Formula, Space group, Method, Result
monoclinic Ta2NiO4Se2, "Pm, monoclinic", r2SCAN+rVV10, enthalpy of formation -2.1 eV atom⁻¹
orthorhombic NbNi2TeSe, "Pnma, orthorhombic", r2SCAN+rVV10, nickel 3d occupation number per atom 8.8; band center ε_3d − E_F of occupied Ni states -2.29 eV; niobium 4d occupation number per atom 4.3; band center ε_4d − E_F of occupied Nb states -3.01 eV; tellurium 5s occupation number per atom 1.8; band center ε_5s − E_F of occupied Te states -11.91 eV